Calculated properties

[r2SCAN] non-crystalline O0.6Al0.4, Al-site Os, average over sites, Fermi level at the valence band maximum, relative to hcp Os and fcc Al metals (remark: the same calculation in HSE06 failed its lab check; a learned potential made the glass): defect formation energy (q = +3) = 5.64 eV, defect formation energy (q = +2) = 5.44 eV, defect formation energy (q = +1) = 6.45 eV, defect formation energy (q = 0) = 8.55 eV, defect formation energy (q = -1) = 11.51 eV